First-principles data

We ran DFT (r2SCAN) on As2Mn3 (Amm2) and found that its unit cell volume is 174.1 Å³, its number of formula units Z is 2 and its volume per atom is 17.41 Å³.
We ran DFT (r2SCAN) on AlFeHf4 (P4/mcc) and found that its conventional cell volume is 233.3 Å³ and its number of atoms in the cell is 12.
We ran DFT (PBEsol) on Bi2La3Sr (Immm) and found that its volume of the unit cell (Z = 2) is 404.5 Å³ and its volume per atom is 33.71 Å³.
When AlAuPd2 (P4/mmm) is calculated with hybrid DFT (HSE06), the cell volume (Z = 1) is 60.67 Å³.
We ran hybrid DFT (HSE06) on CrNa2Se4Ti (P2/m) and found that its cell volume is 170.8 Å³, its number of formula units Z is 1 and its volume per atom is 21.35 Å³.
When GaGeSb (P-3m1) is calculated with PET-MAD-S 1.6 (machine-learned potential), the unit cell volume is 163.1 Å³, the number of formula units Z is 2 and the volume per atom is 27.19 Å³.
When CdCl6Zn2 (C2/c) is calculated with r2SCAN+rVV10, the unit-cell volume is 940.0 Å³ and the number of formula units Z is 4.
We ran DFT (PBEsol) on Si5Sn (Imm2) and found that its unit cell volume is 264.9 Å³, its number of formula units Z is 2 and its volume per atom is 22.07 Å³.
When OsOF5 (Pnma) is calculated with r2SCAN+rVV10, the cell volume (28 atoms) is 365.4 Å³.
We ran PET-MAD-S 1.6 (machine-learned potential) on Br5Cs3Na2 (I4/mmm) and found that its volume of the conventional unit cell is 814.1 Å³ and its number of formula units Z is 2.
When Hg2MgS2Se (P3m1) is calculated with r2SCAN+D3(BJ)-ATM, the volume of the conventional unit cell (Z = 2) is 308.6 Å³ and the volume per atom is 25.72 Å³.
When cadmium metatitanate (CdTiO3) (R3c) is calculated with DFT (PBE), the cell volume V (hexagonal axes) is 351.6 Å³, the number of formula units Z is 6 and the volume per atom is 11.72 Å³.
When magnesium gallium sulfide (MgGa2S4) (I-4) is calculated with r2SCANh, the unit cell volume is 309.5 Å³ and the number of formula units Z is 2.
We ran MS-PBEl on B4CrMn (P6/mmm) (remark: doubtful) and found that its unit-cell volume (Z = 2) is 92.98 Å³.
When AgCu3Nb6 (Amm2) is calculated with DFT (r2SCAN), the volume of the conventional unit cell (Z = 2) is 323.5 Å³.
When CdI2-type silicon(IV) sulfide is calculated with r2SCAN+D3(BJ), the unit cell volume (Z = 1) is 54.14 Å³.
We ran r2SCAN+D4 on C4F6I2Te (C2/c) and found that its volume of the conventional unit cell is 1102 Å³ and its number of formula units Z is 4.
We ran MACE-MPA-0 (machine-learned potential) on BaO6SrZr2 (Pmm2) and found that its cell volume is 151.4 Å³ and its number of formula units Z is 1.
When N2SrTh (P6_3/mmc) is calculated with DFT (r2SCAN), the volume of the conventional unit cell is 146.2 Å³ and the number of formula units Z is 2.
When Hf2Nb2CN2 (Imm2) is calculated with DFT (PBEsol), the volume of the conventional unit cell (Z = 2) is 176.5 Å³.
When CuPt3Sc4 (Pm) is calculated with DFT (r2SCAN), the unit cell volume (8 atoms) is 147.0 Å³.
We ran PET-OMAD-S (machine-learned potential) on rock-salt NaCl (Fm-3m) and found that its cell volume (8 atoms) is 176.6 Å³.
When BiMgPSr2 (P4/mmm) is calculated with PET-MAD-S 1.6 (machine-learned potential), the volume of the unit cell is 163.5 Å³ and the number of formula units Z is 1.
When LiLuSe2 (R-3m) is calculated with DFT (PBEsol), the conventional cell volume (hexagonal axes) is 256.0 Å³ and the number of atoms in the cell is 12.
We ran DFT (r2SCAN) on IrPd2Rh (R3m) and found that its unit cell volume (hexagonal axes) is 173.0 Å³, its number of formula units Z is 3 and its volume per atom is 14.42 Å³.
When CrGe2 (P6_222) is calculated with DFT (PBEsol), the unit cell volume is 121.2 Å³ and the number of formula units Z is 3.
When InS3Sb (Cmc2_1) is calculated with r2SCAN+D3(BJ), the cell volume is 474.0 Å³ and the number of atoms in the cell is 20.
We ran DFT (r2SCAN) on Cs2F6GaLi (Fm-3m) and found that its unit cell volume is 622.4 Å³ and its number of atoms in the cell is 40.
When Au2GaGd2P (P-6m2) is calculated with PET-OMat-S (machine-learned potential), the cell volume V is 129.8 Å³ and the number of formula units Z is 1.
We ran r2SCANh on antifluorite diberyllium boride and found that its unit cell volume is 95.28 Å³ and its number of atoms in the cell is 12.
When silicon monoselenide (SiSe) (Cmc2_1) is calculated with optB86b-vdW, the volume of the conventional unit cell (Z = 4) is 194.4 Å³.
We ran DFT (LDA) on AgInSeTe (I2_12_12_1) and found that its volume of the unit cell (16 atoms) is 462.4 Å³.